We ran DFT-LDA on ordered Cs0.25K0.75H [Pm-3m, #221] and found that its formation energy from the elements is -0.3 eV atom⁻¹.
We ran EAM (force field) on Au (biaxially strained by -1% in the (001) plane) and found that its E_strain is 0.774 meV atom⁻¹ and its mean in-plane stress σ_∥ (positive = tensile) is -0.757 GPa.
When NaNi2MnO6 [C2, #5] is calculated with r2SCAN+U, the maximum local magnetic moment is 2.59 μ_B, the saturation magnetisation μ_0M_s is 0.00 T and the energy by which FM order is favored over the best competing order is -13 meV per magnetic atom.
We ran G0W0 with the Bethe-Salpeter equation (from r2SCAN) on Zn2BeMoN4 [I-4, #82] and found that its lowest direct exciton energy (G0W0+BSE) is 3.18 eV and its calculated exciton binding energy included in the optical gap is 0.20 eV.
We ran r²SCAN on Co2BeGe2 [P-4c2, #116] and found that its formation energy from the elements is 0.0 eV atom⁻¹.
We ran r²SCAN on orthorhombic ZnSnN2 [Pna2_1, #33] and found that its density is 6.53 g/cm³, its signed distance to the hull of all other phases (positive above) is -69 meV atom⁻¹ and its E_coh per atom is 3.64 eV atom⁻¹.
When RhAl3 [P-6m2] is calculated with GGA-PBEsol, the N(E) within ~0.2 eV of E_F is 0.462 states/eV per atom, the polycrystalline shear modulus in the Voigt-Reuss-Hill approximation is 33.28 GPa, the isotropic Young's modulus in the Voigt–Reuss–Hill (VRH) scheme is 90.79 GPa, the second-order elastic constant C11 is 171.2 GPa, the second-order elastic constant C12 is 77.87 GPa and the second-order elastic constant C13 is 68.53 GPa.
We ran GGA-PBEsol on BaPdC3 [P6/mmm, #191] and found that its net magnetic moment μ is 0.0 μB/atom.
When Cd2HgS3 [P3m1, #156] is calculated with HSE06@PBE, the calculated direct gap E_g,dir is 1.328 eV.
We ran GGA-PBEsol on ordered Hf0.5Zr0.5C [P-6m2, #187] and found that its N(E) within ~0.4 eV of E_F is 0.169 states/eV per atom.
When YLiOS [P3m1] is calculated with GGA-PBE, the m_h* (harmonic average over directions) is 0.862 m0, the polycrystalline shear modulus in the Voigt-Reuss-Hill approximation is 26.71 GPa, the isotropic Young's modulus in the Voigt–Reuss–Hill (VRH) scheme is 72.25 GPa, the second-order elastic constant C11 is 126.4 GPa and the second-order elastic constant C12 is 86.39 GPa.
We ran r²SCAN on KTaB2O6 [Pmn2_1, #31] and found that its net magnetic moment μ is 0.0 μB/atom.
Experimentally, NiCl2 (R-3m) has a band gap of 4.7 eV. When CdCl2-type NiCl2 [R-3m, #166] is calculated with r2SCAN+rVV10, the calculated bandgap is 2.3 eV.
We ran GGA-PBEsol on InSn4 [Cmmm, #65] and found that its density is 7.36 g/cm³ and its electronic DOS g(E_F) is 0.49 per eV per atom.
We ran r2SCAN+rVV10 on Pb2Bi2HgTe5 [R-3m, #166] and found that its net magnetic moment μ is 0.0 μB/atom.
We ran r²SCAN on Fe4Co4Rh [P4/mbm, #127] and found that its net magnetic moment μ is 2.3 μB/atom.